Simulation summary

Ba2AgTe in Cmcm
functional: r2SCAN+rVV10
Te 5p orbital occupancy per atom: 5.4
band center ε_5p − EF of occupied Te states: -3.26 eV

Sr2SnO2S2 in C2/m, #12, T = 300 K
functional: DFT-r2SCAN
median MFP of heat-carrying phonons: 32 nm
median vg of heat-carrying phonons: 2.6 km/s
median lifetime of heat-carrying phonons: 11 ps

Al2MoO6 in P4_2/mnm, #136, mobile holes (h⁺)
functional: r2SCAN+SOC
remark: The undoped crystal's own electrons and holes change the coefficient by 10 μV/K or more up to 10¹⁸ per cm³ at 900 K, and the second set's often at heavier doping and lower temperature too. Those values hang on the gap, and on giving electrons and holes the same relaxation time. r2SCAN usually makes a gap too narrow. HSE06 gives these bands a gap of 2.21 eV
Seebeck coefficient (1e+18 cm⁻³ doping, 900 K): 680 μV/K
Seebeck coefficient (1e+19 cm⁻³ doping, 900 K): 506 μV/K
Seebeck coefficient (1e+20 cm⁻³ doping, 900 K): 310 μV/K
Seebeck coefficient (1e+21 cm⁻³ doping, 900 K): 132 μV/K

(001) β-LAH surface, 13.0 Å slab
functional: HLE16
surface electron affinity: 2.52 eV